Simulation summary

According to r2SCAN+rVV10, KIn4I5 in I4/m has an energy above the hull (EAH) of 53 meV atom⁻¹, a cohesive energy of the solid of 2.58 eV/atom, a density of 4.55 g cm⁻³ and a formation energy with SOC of -0.687 eV/atom.
According to r2SCAN+rVV10, Li3Sb11S18 in P1 has an energy above the hull (EAH) of 3 meV atom⁻¹, a cohesive energy of the solid of 3.34 eV/atom, a density of 4.21 g cm⁻³ and a formation energy with SOC of -0.485 eV/atom.
At the DFT-r2SCAN level, Ho2O14S2Te2Zn in P-1 (remark: 4f levels left out) shows an energy above the hull (EAH) of 0.0 meV atom⁻¹, a density of 5.52 g cm⁻³ and a formation energy with SOC of -2.083 eV/atom.
According to DFT-r2SCAN, Al3B4LuO12 in R32 has an energy above the hull (EAH) of 0.0 meV atom⁻¹, a cohesive energy of the solid of 6.77 eV/atom and a density of 4.58 g cm⁻³.
At the r2SCAN+U level, Ba2O9V3 in P21 shows an energy above the hull (EAH) of 0.0 meV atom⁻¹ and a density of 4.54 g cm⁻³.
At the r2SCAN+U level, Rb3AgPu2O9 in P-3m1 shows an energy above the hull (EAH) of 68 meV atom⁻¹ and a density of 6.95 g cm⁻³.
At the DFT-r2SCAN level, dipotassium hydrogen cyanurate in Cmcm shows an energy above the hull (EAH) of 0.0 meV atom⁻¹, a cohesive energy of the solid of 5.17 eV/atom and a density of 2.30 g cm⁻³.
According to DFT-r2SCAN, Cs2RbBiF6 in Fm-3m has an energy above the hull (EAH) of 19 meV atom⁻¹, a cohesive energy of the solid of 3.79 eV/atom, a density of 4.74 g cm⁻³ and a formation energy with SOC of -2.764 eV/atom.